With r2SCAN+rVV10, we obtain for gallium tin tantalum sulfide (GaSnTaS5) in P1, no. 1 a volume of the conventional unit cell (Z = 4) of 729.3 Å³.